First-principles data

crystal & space group & functional & mean Bader effective charge Q_B of Ra [e] & mean Bader effective charge Q_B of Cd [e] & mean Bader effective charge Q_B of O [e] & mean Bader effective charge Q_B of Se [e] \\
\hline
hexagonal RaCdOSe & P6_3mc, hexagonal & r2SCAN+rVV10 & 1.55 & 0.86 & -1.39 & -1.02 \\